Br6 Np1 Tl1 V1 (P-31c) was studied in r²SCAN+U+rVV10, where its formation energy relative to the convex hull equals 76 meV/atom, its calculated density equals 5.21 g cm⁻³ and its DFT+SOC formation energy equals -1.375 eV/atom. Within r²SCAN+rVV10, Cl1 Pt1 Te4 (C2/m) is found to have a formation energy relative to the convex hull of 74 meV/atom, a cohesive energy (E_coh) of 3.22 eV/atom, a calculated density of 7.11 g cm⁻³ and a DFT+SOC formation energy of -0.297 eV/atom. F4 Rb1 Ti1 (Cmcm) was studied in r²SCAN+U, where its formation energy relative to the convex hull equals 0.0 meV/atom and its calculated density equals 3.40 g cm⁻³. Br8 K1 Pb2 Y1 (P2/m) was studied in r²SCAN+rVV10, where its formation energy relative to the convex hull equals 54 meV/atom, its cohesive energy (E_coh) equals 3.48 eV/atom, its calculated density equals 4.57 g cm⁻³ and its DFT+SOC formation energy equals -1.483 eV/atom. Within r²SCAN+rVV10, Am1 Cl6 Rb1 (C2/m) is found to have a formation energy relative to the convex hull of 94 meV/atom, a cohesive energy (E_coh) of 3.18 eV/atom, a calculated density of 3.77 g cm⁻³ and a DFT+SOC formation energy of -1.825 eV/atom. Within r2SCAN, Sr2ZnF6 (Cmce) is found to have a formation energy relative to the convex hull of 31 meV/atom, a cohesive energy (E_coh) of 4.81 eV/atom and a calculated density of 4.68 g cm⁻³. Within r²SCAN+rVV10, C18H12N2O2 (P-1) is found to have a formation energy relative to the convex hull of 305 meV/atom, a cohesive energy (E_coh) of 5.35 eV/atom and a calculated density of 1.50 g cm⁻³. Within r²SCAN+rVV10, Ba1 Cl4 Li1 Rb1 (P21/m) is found to have a formation energy relative to the convex hull of 32 meV/atom, a cohesive energy (E_coh) of 3.95 eV/atom and a calculated density of 3.22 g cm⁻³. Within r2SCAN, RbTl2RuF6 (Pmmn) is found to have a formation energy relative to the convex hull of 45 meV/atom, a cohesive energy (E_coh) of 3.81 eV/atom, a calculated density of 5.88 g cm⁻³ and a DFT+SOC formation energy of -2.120 eV/atom. Within r2SCAN, Gd4O4(BO3)Cl (P21/c) is found to have a formation energy relative to the convex hull of 0.0 meV/atom, a cohesive energy (E_coh) of 6.85 eV/atom and a calculated density of 6.88 g cm⁻³. RbNiIO6 (P312) was studied in r2SCAN, where its formation energy relative to the convex hull equals 3 meV/atom, its cohesive energy (E_coh) equals 3.49 eV/atom, its calculated density equals 4.44 g cm⁻³ and its DFT+SOC formation energy equals -0.848 eV/atom. Ba4 O12 Pu3 U1 (P-1) was studied in r²SCAN+U, where its formation energy relative to the convex hull equals 17 meV/atom and its calculated density equals 8.32 g cm⁻³. Within r²SCAN+rVV10, Br8 Mg1 Sn3 (C222) is found to have a formation energy relative to the convex hull of 58 meV/atom, a cohesive energy (E_coh) of 3.00 eV/atom, a calculated density of 4.23 g cm⁻³ and a DFT+SOC formation energy of -0.983 eV/atom. Within r²SCAN+rVV10, ordered MgTe0.25Se0.5S0.25 (P-4m2) is found to have a formation energy relative to the convex hull of 48 meV/atom, a cohesive energy (E_coh) of 3.65 eV/atom, a calculated density of 3.22 g cm⁻³ and a DFT+SOC formation energy of -1.368 eV/atom. TlBi(CO3)2 (C2/c) was studied in r2SCAN, where its formation energy relative to the convex hull equals 5 meV/atom, its cohesive energy (E_coh) equals 5.03 eV/atom, its calculated density equals 6.08 g cm⁻³ and its DFT+SOC formation energy equals -1.289 eV/atom. Br4 Li1 Sr1 Tl1 (P21/m) was studied in r²SCAN+rVV10, where its formation energy relative to the convex hull equals 48 meV/atom, its cohesive energy (E_coh) equals 3.46 eV/atom, its calculated density equals 4.79 g cm⁻³ and its DFT+SOC formation energy equals -1.741 eV/atom.